{"compound": "Ba2SiN2", "space_group": "#64", "method": "r²SCAN + SOC", "remark": "The undoped crystal's own electrons and holes change the coefficient by 10 μV/K or more up to 10²⁰ per cm³ at 300 K, up to 10²⁰ at 600 K and up to 10²¹ at 900 K, and the second set's often at heavier doping and lower temperature too. Those values, of which some even have their sign reversed, hang on the overlap, and on giving electrons and holes the same relaxation time. r2SCAN can close a real gap", "Seebeck coefficient α at 300 K without doping [μV K⁻¹]": 2, "Seebeck coefficient α at 600 K without doping [μV K⁻¹]": -5, "Seebeck coefficient α at 900 K without doping [μV K⁻¹]": -9}
{"compound": "CaSrBa2Sb2O", "space_group": "#71", "method": "r²SCAN + SOC", "remark": "The undoped crystal's own electrons and holes change the coefficient by 10 μV/K or more up to 10¹⁹ per cm³ at 900 K, and the second set's often at heavier doping and lower temperature too. Those values hang on the gap, and on giving electrons and holes the same relaxation time. r2SCAN usually makes a gap too narrow. HSE06 gives these bands a gap of 0.76 eV", "Seebeck coefficient α at 300 K without doping [μV K⁻¹]": -57, "Seebeck coefficient α at 600 K without doping [μV K⁻¹]": -39, "Seebeck coefficient α at 900 K without doping [μV K⁻¹]": -43}
{"compound": "Bi2Pt4Hf3Sb2", "space_group": "#121", "method": "HSE06 + SOC", "Seebeck coefficient α at 600 K without doping [μV K⁻¹]": -176, "Seebeck coefficient α at 900 K without doping [μV K⁻¹]": -126}
{"compound": "potassium arsenide (K3As)", "space_group": "#194", "method": "r²SCAN + SOC", "remark": "The undoped crystal's own electrons and holes change the coefficient by 10 μV/K or more up to 10¹⁹ per cm³ at 600 K and up to 10²⁰ at 900 K, and the second set's often at heavier doping and lower temperature too. Those values, of which some even have their sign reversed, hang on the gap, and on giving electrons and holes the same relaxation time. r2SCAN usually makes a gap too narrow. HSE06 gives these bands a gap of 0.71 eV; The holes are so heavy that they may hop rather than move in bands, which the calculation assumes", "Seebeck coefficient α at 600 K without doping [μV K⁻¹]": -350, "Seebeck coefficient α at 900 K without doping [μV K⁻¹]": -234}
{"compound": "AlInSe2", "space_group": "#15", "method": "HSE06 + SOC", "Seebeck coefficient α at 300 K without doping [μV K⁻¹]": -239, "Seebeck coefficient α at 600 K without doping [μV K⁻¹]": -126, "Seebeck coefficient α at 900 K without doping [μV K⁻¹]": -96}
{"compound": "CdHgTe2", "space_group": "#122", "method": "HSE06 + SOC", "Seebeck coefficient α at 300 K without doping [μV K⁻¹]": -630, "Seebeck coefficient α at 600 K without doping [μV K⁻¹]": -306, "Seebeck coefficient α at 900 K without doping [μV K⁻¹]": -200}
{"compound": "TeSe3O", "space_group": "#1", "method": "r²SCAN + SOC", "remark": "The undoped crystal's own electrons and holes change the coefficient by 10 μV/K or more up to 10¹⁸ per cm³ at 900 K, and the second set's often at heavier doping and lower temperature too. Those values hang on the gap, and on giving electrons and holes the same relaxation time. r2SCAN usually makes a gap too narrow. HSE06 gives these bands a gap of 1.97 eV", "intrinsic S(900 K) along the σ_max axis [μV K⁻¹]": -510, "intrinsic S at T = 900 K along the principal axis with the second-largest σ [μV K⁻¹]": 231, "undoped Seebeck coefficient along the third-best conducting direction at 900 K [μV K⁻¹]": -147}
{"compound": "orthorhombic Cu2BaS2", "method": "r²SCAN + SOC", "intrinsic Seebeck coefficient along the a axis at 900 K [μV K⁻¹]": -342, "Seebeck coefficient Sb of the undoped material at 900 K [μV K⁻¹]": -345, "thermoelectric power of the undoped crystal parallel to the c axis at 900 K [μV K⁻¹]": 458}
{"compound": "CaZnSn", "space_group": "P63/mmc", "method": "HSE06 + SOC", "intrinsic Seebeck coefficient along the a axis at 300 K [μV K⁻¹]": -36, "intrinsic Seebeck coefficient along the a axis at 600 K [μV K⁻¹]": -53, "intrinsic Seebeck coefficient along the a axis at 900 K [μV K⁻¹]": -57, "thermoelectric power of the undoped crystal parallel to the c axis at 600 K [μV K⁻¹]": -69, "thermoelectric power of the undoped crystal parallel to the c axis at 900 K [μV K⁻¹]": -103}
{"compound": "CaSr2BaSb2O", "space_group": "#107", "method": "HSE06 + SOC", "Seebeck coefficient α at 600 K without doping [μV K⁻¹]": -202, "Seebeck coefficient α at 900 K without doping [μV K⁻¹]": -184}
{"compound": "IrAsS4", "space_group": "#12", "method": "r²SCAN + SOC", "remark": "The undoped crystal's own electrons and holes change the coefficient by 10 μV/K or more up to 10¹⁹ per cm³ at 600 K and up to 10²⁰ at 900 K, and the second set's often at heavier doping and lower temperature too. Those values, of which some even have their sign reversed, hang on the gap, and on giving electrons and holes the same relaxation time. r2SCAN usually makes a gap too narrow. HSE06 gives these bands a gap of 0.91 eV", "Seebeck coefficient α at 300 K without doping [μV K⁻¹]": -322, "Seebeck coefficient α at 600 K without doping [μV K⁻¹]": -153, "Seebeck coefficient α at 900 K without doping [μV K⁻¹]": -105}
{"compound": "Hg2MgS3", "space_group": "#44", "method": "HSE06 + SOC", "Seebeck coefficient α at 900 K without doping [μV K⁻¹]": -555}
{"compound": "KAuO2", "space_group": "Pmmm", "method": "r²SCAN + SOC", "intrinsic Seebeck coefficient along the a axis at 900 K [μV K⁻¹]": -228, "Seebeck coefficient Sb of the undoped material at 900 K [μV K⁻¹]": 194, "thermoelectric power of the undoped crystal parallel to the c axis at 900 K [μV K⁻¹]": -908}
{"compound": "Sr3CoC3N3", "space_group": "#176", "method": "HSE06 + SOC", "Seebeck coefficient α at 900 K without doping [μV K⁻¹]": -650}
{"compound": "orthorhombic Pt3Si", "method": "r²SCAN + SOC", "remark": "The undoped crystal's own electrons and holes change the coefficient by 10 μV/K or more up to 10²¹ per cm³ at 300 K, up to 10²¹ at 600 K and up to 10²¹ at 900 K, and the second set's often at heavier doping and lower temperature too. Those values hang on the overlap, and on giving electrons and holes the same relaxation time", "intrinsic Seebeck coefficient along the a axis at 300 K [μV K⁻¹]": 3, "intrinsic Seebeck coefficient along the a axis at 600 K [μV K⁻¹]": -4, "intrinsic Seebeck coefficient along the a axis at 900 K [μV K⁻¹]": -13, "Seebeck coefficient Sb of the undoped material at 300 K [μV K⁻¹]": 6, "Seebeck coefficient Sb of the undoped material at 600 K [μV K⁻¹]": 13, "Seebeck coefficient Sb of the undoped material at 900 K [μV K⁻¹]": 15}
{"compound": "SnPdSe4", "space_group": "#12", "method": "r²SCAN + SOC", "remark": "The undoped crystal's own electrons and holes change the coefficient by 10 μV/K or more up to 10¹⁹ per cm³ at 300 K, up to 10¹⁹ at 600 K and up to 10²⁰ at 900 K, and the second set's often at heavier doping and lower temperature too. Those values, of which some even have their sign reversed, hang on the gap, and on giving electrons and holes the same relaxation time. r2SCAN usually makes a gap too narrow. HSE06 gives these bands a gap of 0.32 eV", "undoped Seebeck coefficient along the third-best conducting direction at 300 K [μV K⁻¹]": 100, "undoped Seebeck coefficient along the third-best conducting direction at 600 K [μV K⁻¹]": 38, "undoped Seebeck coefficient along the third-best conducting direction at 900 K [μV K⁻¹]": 9}
{"compound": "HgP2", "space_group": "#33", "method": "r²SCAN + SOC", "Seebeck coefficient α at 900 K without doping [μV K⁻¹]": 49}
{"compound": "Au2BaTe2", "space_group": "#141", "method": "r²SCAN + SOC", "intrinsic Seebeck coefficient along the a axis at 600 K [μV K⁻¹]": -99, "intrinsic Seebeck coefficient along the a axis at 900 K [μV K⁻¹]": -82, "thermoelectric power of the undoped crystal parallel to the c axis at 600 K [μV K⁻¹]": -739, "thermoelectric power of the undoped crystal parallel to the c axis at 900 K [μV K⁻¹]": -580}
{"compound": "Ag2SrSe2", "space_group": "#164", "method": "r²SCAN + SOC", "remark": "The undoped crystal's own electrons and holes change the coefficient by 10 μV/K or more up to 10¹⁸ per cm³ at 900 K, and the second set's often at heavier doping and lower temperature too. Those values hang on the gap, and on giving electrons and holes the same relaxation time. r2SCAN usually makes a gap too narrow. HSE06 gives these bands a gap of 1.39 eV", "intrinsic Seebeck coefficient along the a axis at 600 K [μV K⁻¹]": -604, "intrinsic Seebeck coefficient along the a axis at 900 K [μV K⁻¹]": -401, "thermoelectric power of the undoped crystal parallel to the c axis at 600 K [μV K⁻¹]": -566, "thermoelectric power of the undoped crystal parallel to the c axis at 900 K [μV K⁻¹]": -364}
{"compound": "SrCaMg2Sn2", "space_group": "P3m1", "method": "r²SCAN + SOC", "remark": "The undoped crystal's own electrons and holes change the coefficient by 10 μV/K or more up to 10²⁰ per cm³ at 300 K, up to 10²⁰ at 600 K and up to 10²⁰ at 900 K, and the second set's often at heavier doping and lower temperature too. Those values, of which some even have their sign reversed, hang on the overlap, and on giving electrons and holes the same relaxation time. r2SCAN can close a real gap. HSE06 gives these bands no gap", "Seebeck coefficient α at 300 K without doping [μV K⁻¹]": -26, "Seebeck coefficient α at 600 K without doping [μV K⁻¹]": -42, "Seebeck coefficient α at 900 K without doping [μV K⁻¹]": -50}
{"compound": "Y3In3HfSe8", "space_group": "R-3m", "method": "r²SCAN + SOC", "remark": "The undoped crystal's own electrons and holes change the coefficient by 10 μV/K or more up to 10¹⁸ per cm³ at 600 K and up to 10¹⁹ at 900 K, and the second set's often at heavier doping and lower temperature too. Those values hang on the gap, and on giving electrons and holes the same relaxation time. r2SCAN usually makes a gap too narrow. HSE06 gives these bands a gap of 0.60 eV", "Seebeck coefficient α at 300 K without doping [μV K⁻¹]": 230, "Seebeck coefficient α at 600 K without doping [μV K⁻¹]": 135, "Seebeck coefficient α at 900 K without doping [μV K⁻¹]": 108}
{"compound": "NbS2Br2", "space_group": "#2", "method": "r²SCAN + SOC", "intrinsic S(900 K) along the σ_max axis [μV K⁻¹]": -846, "intrinsic S at T = 900 K along the principal axis with the second-largest σ [μV K⁻¹]": -136, "undoped Seebeck coefficient along the third-best conducting direction at 900 K [μV K⁻¹]": 282}
{"compound": "Cu3La3Sb4", "space_group": "#220", "method": "HSE06 + SOC", "Seebeck coefficient α at 300 K without doping [μV K⁻¹]": -262, "Seebeck coefficient α at 600 K without doping [μV K⁻¹]": -165, "Seebeck coefficient α at 900 K without doping [μV K⁻¹]": -117}
{"compound": "InSr3P3", "space_group": "#62", "method": "HSE06 + SOC", "intrinsic Seebeck coefficient along the a axis at 900 K [μV K⁻¹]": -516, "Seebeck coefficient Sb of the undoped material at 900 K [μV K⁻¹]": -608, "thermoelectric power of the undoped crystal parallel to the c axis at 900 K [μV K⁻¹]": 280}